Simulation summary

Calculations on In4BPAs4 [Imm2, No. 44] with vdW-DF2 yield a volume of the unit cell (Z = 2) of 553.1 Å³.

Calculations on YbTaO [P4/nmm, No. 129] with PBE yield a cell volume V (Z = 6) of 279.4 Å³.